Calculated properties

When As4Ba2CeU [#10] is calculated with r2SCAN+rVV10, the shortest U–As bond length is 2.89 Å, the shortest Ce–As bond length is 2.98 Å and the shortest Ba–As bond length is 3.29 Å.